formula	space group	system	method	result
AlWNbTi	Cmm2, no. 35	-	PBEsol+DMFT	Sommerfeld coefficient γ 6.128 mJ/(mol K²)
PdNb2S6	C2/m	+2% uniaxial strain along [010]	PBEsol+DMFT	Sommerfeld coefficient γ 3.366 mJ/(mol K²)
BiNi5Te2	I4/mmm, no. 139	-	PBEsol+DMFT	Sommerfeld coefficient γ 16.016 mJ/(mol K²)
Fe5Al8	I-43m	-	r²SCAN	heat capacity C_v at 50 K 43 J/(mol K); heat capacity C_v at 100 K 136 J/(mol K); heat capacity C_v at 200 K 244 J/(mol K); heat capacity C_v at 298 K 283 J/(mol K); heat capacity C_v at 600 K 313 J/(mol K); heat capacity C_v at 1000 K 320 J/(mol K)
Ru2Fe2V3	R-3m, no. 166	-	r²SCAN	energy above the convex hull 87 meV per atom; cohesive energy E_c 5.31 eV per atom; density of states at the Fermi energy 0.95 per eV per atom; bare Sommerfeld coefficient 15.75 mJ/(mol K²); density 8.55 g cm⁻³
Be2SrPAs	I4mm, no. 107	-	r²SCAN	lowest ω_opt(Γ) (< 0 if imaginary) 96.76 1/cm; linear CTE α_avg (300 K) 13.73 ×10⁻⁶ K⁻¹; α_⊥c(300 K) 13.29 ×10⁻⁶ K⁻¹; CTE ∥ c at 300 K 14.59 ×10⁻⁶ K⁻¹; thermodynamic Grüneisen parameter γ_th at 300 K 1.453; C_P(T = 300 K) 108.00 J/(mol K)
Pd2HoSi	Pnma, no. 62	-	r²SCAN	energy above the convex hull 0.0 meV per atom; density of states at the Fermi energy 0.33 per eV per atom; bare Sommerfeld coefficient 3.08 mJ/(mol K²); density 9.75 g cm⁻³
Pt2SrAs2	P21/c, no. 14	element: Sr	a learned potential, harmonic, on a structure that the potential relaxed and DFT didn't	MLIP ratio of the top to the bottom of the first phonon gap (1 if gapless) 1; vibrational zero-point energy calculated with a machine learning force field 24.4 meV per atom; vibrational entropy at 298 K from a machine-learning potential 198.5 J/(mol K); Sr-projected average phonon frequency ⟨ω⟩ (ML potential) 121 1/cm; 1D u_rms (Sr, 298 K, ML potential) 0.089 angstrom
K3Cu2HgCl9	C2/m	-	r2SCAN+rVV10	energy above the convex hull 45 meV per atom; cohesive energy E_c 2.96 eV per atom; density of states at the Fermi energy 0.16 per eV per atom; bare Sommerfeld coefficient 5.5 mJ/(mol K²); density 3.55 g cm⁻³; spin-orbit-corrected formation energy per atom -1.391 eV per atom
Dy4CrGa12	Im-3m	-	r²SCAN	phonon entropy S_ph(50 K) 76 J/(mol K); phonon entropy S_ph(100 K) 245 J/(mol K); phonon entropy S_ph(200 K) 493 J/(mol K); phonon entropy S_ph(298 K) 653 J/(mol K); phonon entropy S_ph(600 K) 944 J/(mol K); phonon entropy S_ph(1000 K) 1158 J/(mol K)
Ni3Sn2 with Au on 2 of 12 Ni sites	-	-	r²SCAN	volume change relative to the constituent elements -12.37 %; heat of formation -0.2230 eV/atom; E_hull (compound itself excluded from the hull) 0.0241 eV/atom
Mn3Cu2Sr4O8Se2	I4/mmm, no. 139	-	r²SCAN	energy above the convex hull 16 meV per atom; cohesive energy E_c 4.97 eV per atom; density of states at the Fermi energy 0.20 per eV per atom; bare Sommerfeld coefficient 8.9 mJ/(mol K²); density 5.77 g cm⁻³